Simulation summary

crystal	space group	functional	computed minimum direct band gap [eV]
Ba$_{2}$LaFeO$_{5}$	P2$_{1}$/c	r²SCAN+U	3.34
Sr$_{2}$SnSe$_{5}$	P2$_{1}$2$_{1}$2	B3LYP	2.18